Simulation summary

Task: estimate the DFT-r2SCAN result for Cd2Ta2O7 (Fd-3m).
Answer: density 8.27 g/cc, formation energy with respect to competing phases -24 meV atom⁻¹ and atomisation energy per atom 5.95 eV atom⁻¹

Task: estimate the SG4 result for Ta<sub>2</sub>W<sub>4</sub>Mo (R-3m, rhombohedral).
Answer: density of electronic states g(E) within roughly 0.4 eV on either side of the Fermi level 0.411 states/eV per atom

Task: estimate the DFT-r2SCAN result for YSc<sub>2</sub>Pt<sub>2</sub>In<sub>3</sub> (Amm2, orthorhombic).
Answer: unscreened Drude plasma energy 4.05 eV, smallest eigenvalue of the unscreened plasma frequency tensor 3.06 eV, lowest bulk plasmon energy 12.60 eV, quasi-static Q<sub>LSPR</sub> (−ε<sub>1</sub>/ε<sub>2</sub>) at 633 nm 0.30, solar absorptance of an opaque sample 38 % and VLT (10 nm film) 25 %

Task: estimate the DFT-r2SCAN result for pyrochlore Sn<sub>2</sub>Ta<sub>2</sub>O<sub>7</sub>.
Answer: total magnetic moment per atom 0.00 μB per atom

Q: What does DFT-r2SCAN give for GdFe5 (P6/mmm)?
A: The density of electronic states g(E) within roughly 0.4 eV on either side of the Fermi level is 0.781 states/eV per atom, the degree of spin polarisation around E<sub>F</sub> is -50.25 % and the max. atomic spin moment m<sub>s</sub> is 7.110 μB.

Q: What does r²SCAN+U give for chromium orthoniobate (C2/m, monoclinic)?
A: The total magnetic moment per atom is 0.00 μB per atom.

Q: What does r²SCAN with HSE06 band edges give for Zn-site Rh in wurtzite zinc(II) oxide?
A: The 0–0 transition energy for electron capture starting from charge state +2 is 1.41 eV, the relaxation energy E<sub>rel</sub> (electron capture, initial charge +2) is 0.72 eV, the ⟨ħω⟩ (e⁻ capture, initial q = +2) is 67 meV, the classical nonradiative multiphonon (NMP) barrier for electron capture in charge state +2 is 0.16 eV, the photoluminescence peak energy for radiative recombination of a conduction-band electron with the defect in charge state +2 is 0.69 eV and the full width at half maximum of the emission band at room temperature for electron capture at charge +2 is 0.56 eV.

Q: What does DFT-r2SCAN give for Sr<sub>4</sub>HfZr<sub>3</sub>O<sub>12</sub> (P-1, triclinic)?
A: The bulk-to-shear modulus ratio is 1.77, the longitudinal speed of sound is 6.89 km s⁻¹, the shear-wave speed c<sub>s</sub> is 3.91 km s⁻¹, the average acoustic velocity is 4.35 km s⁻¹, the θ<sub>D</sub> is 539 K and the amorphous limit of the lattice thermal conductivity is 1.4 W/m-K.

Q: What does r²SCAN+rVV10 give for RbKPb<sub>2</sub>Cl<sub>6</sub> (Amm2, orthorhombic)?
A: The ΔE<sub>f</sub> is -1.75 eV atom⁻¹.

Q: What does r²SCAN shifted to the HSE06 gap give for K<sub>2</sub>SrTh<sub>2</sub>Mo<sub>6</sub>O<sub>24</sub> (P-1, triclinic)?
A: The E<sub>onset</sub> (direct absorption, α = 1/μm) is 4.42 eV, the theoretical onset–gap separation (E<sub>onset</sub> − E<sub>gap</sub>) is 0.40 eV, the E<sub>onset</sub> (direct absorption, α = 10/μm) is 4.75 eV, the α<sub>dir</sub>(589 nm) is 0.00 per μm and the ideal solar cell efficiency η (thickness L = 0.5 μm, direct absorption) is 0.0 %.

Q: What does DFT-r2SCAN give for dilithium acetylide (Immm, orthorhombic)?
A: The electron band mass is 0.62 m_e.

Task: estimate the DFT-r2SCAN result for YCoNiB<sub>2</sub> (I-4m2, tetragonal).
Answer: σ<sub>abs</sub>/V for a small spherical nanoparticle in water at λ = 400–700 nm 18 μm²/μm³ and σ<sub>abs</sub>/V for a small spherical nanoparticle in water at λ = 700–1350 nm 7.0 μm²/μm³

Task: estimate the r²SCAN+U result for Na<sub>2</sub>MnF<sub>5</sub> (P2<sub>1</sub>/c, monoclinic).
Answer: electron band mass 50.00 m_e

Q: What does r²SCAN+rVV10 give for R3m MoS2(0001) on I-42d AgAlS2(101)?
A: The separation work is 0.31 J/m^2, the shortest interfacial contact distance is 2.70 Å and the interface dipole potential step ΔV is -0.29 eV.

Q: What does DFT-r2SCAN give for Ca2MgAuN (P4/mmm)?
A: The DOS at the Fermi level is 0.48 per eV per atom.

Task: estimate the r²SCAN+rVV10 result for SrGa<sub>2</sub>Se<sub>2</sub>S<sub>2</sub> (Cccm, orthorhombic).
Answer: vibrational free energy at 50 K 33 meV atom⁻¹, vibrational free energy at 100 K 28 meV atom⁻¹, vibrational free energy at 200 K 9 meV atom⁻¹, vibrational free energy at 298 K -21 meV atom⁻¹, vibrational free energy at 600 K -156 meV atom⁻¹ and vibrational free energy at 1000 K -394 meV atom⁻¹

Q: What does DFT-r2SCAN give for Zr<sub>5</sub>CoPt<sub>2</sub> (Pbam, orthorhombic)?
A: The mean net atomic charge of Zr from Bader analysis is 1.37 e, the mean net atomic charge of Co from Bader analysis is -2.05 e and the mean net atomic charge of Pt from Bader analysis is -2.39 e.

Q: What does DFT-r2SCAN give for La<sub>2</sub>ZnTi<sub>3</sub>O<sub>10</sub> (I-4m2, tetragonal)?
A: The maximum squared thickness-shear coupling factor is 0.0 %, the maximum clamped-film piezoelectric constant e<sub>31</sub>,f is 0.04 C/m2 and the maximum energy harvesting figure of merit is 0.01 GPa.

Q: What does r²SCAN+rVV10 with HSE06 band edges give for a W antisite on the Mo site in WMoS<sub>4</sub> (Cmm2, orthorhombic) (in the growth that favours it most)?
A: The midgap formation energy is 0.04 eV.

Task: estimate the DFT-HSE06 result for silicon dioxide (Ama2, orthorhombic).
Answer: density 2.143 g/cc, cell length a 8.356 Å, b lattice parameter 8.848 Å, cell length c 5.039 Å and average distance d<sub>avg</sub> from Si to the 4 nearest atoms 1.609 Å
Experimentally, SiO2 (phase not stated) has a density of 2.65 g/cm³ (crystalline).

Task: estimate the r²SCAN + spin-orbit coupling result for p-type conduction in Cd<sub>2</sub>UO<sub>5</sub> (C2/c, monoclinic).
Answer: max. power factor/τ (T = 300 K) 8.7 ×10¹⁰ W/(m K² s), max. power factor/τ (T = 600 K) 10 ×10¹⁰ W/(m K² s) and max. power factor/τ (T = 900 K) 11 ×10¹⁰ W/(m K² s)

Q: What does DFT-HSE06 give for a complex of Hf-site Ca and Hf-site W in monoclinic hafnium dioxide?
A: The pairing energy for E<sub>F</sub> at midgap (energy released on pairing) is 1.16 eV.

Task: estimate the r²SCAN+rVV10 with HSE06 band edges result for ZnF<sub>2</sub>(100) on InGaSb<sub>2</sub>(112) [zincblende (110)].
Answer: valence band step from InGaSb<sub>2</sub> to ZnF<sub>2</sub> -5.01 eV and conduction band step from InGaSb<sub>2</sub> to ZnF<sub>2</sub> 1.03 eV

Task: estimate the DFT-r2SCAN result for Sc3As2 (Pnma).
Answer: ε<sub>2</sub>^inter(0.5 eV) 37, ε<sub>2</sub>^inter(0.75 eV) 19, ε<sub>2</sub>^inter(1 eV) 16, ε<sub>2</sub>^inter(1.25 eV) 12, ε<sub>2</sub>^inter(1.5 eV) 12 and ε<sub>2</sub>^inter(2 eV) 7.5